Compound; Space group; Functional; Result
Cl2IKMn; P2_1/m, #11; r2SCAN+U+rVV10; energy separation to the next valence band of the same spin 0.00 eV
Cr2Pd9Ag; P4/mmm; DFT-r2SCAN; "elastic shear modulus 53.2 GPa; elastic modulus (E) 144 GPa; Poisson ratio (ν) 0.35; ρ 10.8 g/cc; bulk modulus (K) 165 GPa; Ranganathan–Ostoja-Starzewski anisotropy index 1.3"